Simulation summary

| compound | space group | system | functional | remark | result |
|---|---|---|---|---|---|
| orthorhombic KH2I | Pmmn | - | BEEF-vdW | doubtful: it relaxed to a cell whose proportions differ from the given one's by over 8% | lowest optical phonon frequency at Γ (imaginary shown as negative) -155.2 cm^-1 |
| trigonal Mg2Ga2SeS4 | P-3m1 | - | r²SCAN+rVV10 | - | average phonon frequency of the Mg atoms 241 cm^-1; average phonon frequency of the Ga atoms 177 cm^-1; average phonon frequency of the Se atoms 141 cm^-1; average phonon frequency of the S atoms 254 cm^-1 |
| tetragonal YHfCu4 | P4/mmm | - | r²SCAN | - | ρλ figure of merit along the worst transport axis 59.4 ×10⁻¹⁶ Ω m² |
| monoclinic HfZrNiAs | P21/m | - | r²SCAN | - | optical absorption per unit volume of a small spherical particle in water between 400 and 700 nm 14 μm²/μm³; optical absorption per unit volume of a small spherical particle in water between 700 and 1350 nm 6.7 μm²/μm³ |
| triclinic Li3Ag3P2S8 | P1 | - | r²SCAN shifted to the HSE06 gap | - | direct absorption edge (α = 1 μm⁻¹) 3.54 eV; computed optical absorption onset relative to Eg 0.23 eV; direct absorption edge (α = 10 μm⁻¹) 3.93 eV; α_dir(589 nm) 0.00 per μm; ideal solar conversion efficiency of a 0.5 micron thick PV cell without phonon-assisted absorption 1.2 % |
| BaMg4Ge3 | P4/mmm | - | r²SCAN + SOC | The undoped crystal's own electrons and holes change the coefficient by 10 μV/K or more up to 10²⁰ per cm³ at 300 K, up to 10²¹ at 600 K and up to 10²¹ at 900 K, and the second set's often at heavier doping and lower temperature too. Those values hang on the overlap, and on giving electrons and holes the same relaxation time. r2SCAN can close a real gap. HSE06 gives these bands no gap | σ/τ (undoped, 300 K) 23 ×10¹⁸ per Ω m s; σ/τ (undoped, 600 K) 28 ×10¹⁸ per Ω m s; σ/τ (undoped, 900 K) 35 ×10¹⁸ per Ω m s |
| trigonal BaVMo2O8 | P-3m1 | - | r²SCAN+U | - | slope of Eg versus pressure -42.7 meV/GPa; computed dE_g/d ln V 2.60 eV; computed volume deformation potential of the minimum direct band gap 2.60 eV; slope of ln(magnetic moment) vs. ln(volume) -0.12; bulk modulus B 60.9 GPa |
| non-crystalline SrO–SiO2–Sc2O3 (52.7 mol% SrO, 39.8 mol% SiO2, 7.5 mol% Sc2O3) | - | - | r²SCAN | a learned potential made the glass | per-atom formation energy -3.240 eV atom⁻¹ |
| La5CoIrAu2 | Cmc21 | - | r²SCAN | - | density of electronic states at εF 0.78 per eV per atom |
| rhombohedral TeSe2 | R-3m | - | r²SCAN+rVV10 | - | bulk modulus B0 30 GPa |
| CuAu6Al | Cmmm | - | r²SCAN | - | magnitude of e²qQ/h at the Al site 6.02 MHz; highest nuclear quadrupole resonance frequency of aluminum 1.81 MHz |
| tetragonal Hf2FeIn | P4/mmm | - | r²SCAN | - | single-crystal elastic constant C11 192 GPa; single-crystal elastic constant C12 66.0 GPa; single-crystal elastic constant C13 103 GPa; single-crystal elastic constant C33 154 GPa; single-crystal elastic constant C44 51.1 GPa; single-crystal elastic constant C66 62.3 GPa |
| tetragonal ordered K0.5Li0.5Si | I41/acd | temperature: 300 | r²SCAN | - | r2SCAN-BTE phonon thermal conductivity at 300 K, maximised over all directions 1.24 W/m·K; directionally averaged lattice thermal conductivity κl at 300 K for a monoisotopic composition (Peierls–Boltzmann equation, r2SCAN) 1.12 W/m·K; proportion of heat-carrying phonon scattering due to four-phonon interactions in an r2SCAN BTE calculation at 300 K 12.0 %; Λ50 at 300 K (phonon BTE, r2SCAN) 18.3 nm; lattice thermal conductivity κa at 300 K from r2SCAN BTE calculations 1.24 W/m·K; b-axis κl at T = 300 K obtained by solving the BTE with the r²SCAN functional 1.24 W/m·K |
| orthorhombic ordered Cd0.75Mg0.125Zn0.125S0.75Se0.25 | Fmm2 | - | LDA | - | formation energy from the elements -0.81 eV atom⁻¹ |
| orthorhombic Mg3Ni4P4 | Immm | - | r²SCAN | - | Ni-3d N(EF) per eV per Ni atom 0.61; P-3p N(EF) per eV per P atom 0.36 |
| orthorhombic K2EuWO4(PO4) | Ibca | - | HSE | - | computed band gap 3.54 eV |